Calculated properties

[DFT (r2SCAN)] orthorhombic Mg8RhSn2 in Immm (remark: metallic, and in good metals electrons carry most of the heat): bulk over shear modulus = 2.28, longitudinal sound speed = 4.52 km/s, transverse sound speed = 2.38 km/s, mean sound speed = 2.66 km/s, Debye temperature = 286 K, minimum lattice thermal conductivity = 0.67 W/(m K)
[DFT (r2SCAN)] Ca8Zn2In in Imm2: states at the Fermi level = 0.63 per eV per atom
[DFT (r2SCAN)] rhombohedral Nb2V3Ge in R-3m: energy of formation = -0.27 eV/atom
[r2SCAN+rVV10] monoclinic Nb2OF8 in P2/c: bulk over shear modulus = 2.18, longitudinal sound speed = 2.58 km/s, transverse sound speed = 1.38 km/s, mean sound speed = 1.54 km/s, Debye temperature = 189 K, minimum lattice thermal conductivity = 0.51 W/(m K)
[HSEsol] orthorhombic TaV3Co2 in Fmm2: volume = 12.7 Å³/atom
[DFT-PBEsol] orthorhombic HfIrCu in Cmcm, (010) plane strained biaxially by +0.8% (remark: without LO-TO splitting): top optical phonon = 231 cm-1
[DFT (r2SCAN)] monoclinic La2Cu7Al3 in P2/m: nearest neighbours (Cu–Al) = 2.55 Å, nearest neighbours (Cu–Cu) = 2.56 Å, nearest neighbours (La–Cu) = 2.98 Å
[SCAN] AuNi3 in Pm-3m, on the lattice of AuCu3: net moment = 0.57 μB/atom; vs measured: unstrained Ni0.75Au0.25 (alloy, Fm-3m): saturation moment per atom 0.32 μB (quenched solid solution, from saturation magnetisation extrapolated to 0 K)
[r2SCAN+U+rVV10] monoclinic CaCuCl4 in P2_1/c: quadrupole coupling size (Cu) = 75.8 MHz, highest NQR line (Cu) = 38.0 MHz
[hybrid DFT (HSE06)] cubic LiAu2Al in Fm-3m: density of states within about 0.2 eV of the Fermi level = 0.214 states/eV per atom, mean Fermi velocity = 14.95 10⁵ m/s
[r2SCAN+U] monoclinic BaVAs2O8 in P2_1/c: mean phonon frequency (Ba) = 83 cm-1, mean phonon frequency (V) = 357 cm-1, mean phonon frequency (As) = 321 cm-1, mean phonon frequency (O) = 455 cm-1
[DFT (r2SCAN)] hexagonal Mg2PtIn in P6_3/mmc: states at Fermi level with spin-orbit coupling = 0.32 per eV per atom